Calculated properties

Q: What does r2SCAN shifted to the HSE06 gap give for KLi2SrH5 (space group P4/mmm)?
A: The refractive index at long wavelengths is 1.75, the electronic permittivity is 3.08, the refractive index at 589 nm is 1.81, the birefringence at long wavelengths is 0.021, the birefringence at 589 nm is 0.028 and the onset of direct absorption at 1 per μm is 3.82 eV.